Nb6Sb4Te3Se7 in R3m by a learned potential, on a structure that the potential relaxed and DFT didn't → volume by a learned potential, on a structure that it relaxed and DFT didn't 21.16 Å³ per atom, formation energy by a learned potential, on a structure that it relaxed and DFT didn't -0.647 eV per atom, energy above rivals by a learned potential, on a structure that it relaxed and DFT didn't 87 meV per atom
KB2PO6 in Cc by a learned potential, on a structure that the potential relaxed and DFT didn't → volume by a learned potential, on a structure that it relaxed and DFT didn't 13.67 Å³ per atom, formation energy by a learned potential, on a structure that it relaxed and DFT didn't -2.628 eV per atom, energy above rivals by a learned potential, on a structure that it relaxed and DFT didn't 30 meV per atom
AlTe2I in Pmn21 by a learned potential, on a structure that the potential relaxed and DFT didn't → volume by a learned potential, on a structure that it relaxed and DFT didn't 35.53 Å³ per atom, formation energy by a learned potential, on a structure that it relaxed and DFT didn't -0.434 eV per atom, energy above rivals by a learned potential, on a structure that it relaxed and DFT didn't 88 meV per atom
Ru2RhSnSb2 in Cmmm by a learned potential, on a structure that the potential relaxed and DFT didn't → volume by a learned potential, on a structure that it relaxed and DFT didn't 19.09 Å³ per atom, formation energy by a learned potential, on a structure that it relaxed and DFT didn't -0.175 eV per atom, energy above rivals by a learned potential, on a structure that it relaxed and DFT didn't 189 meV per atom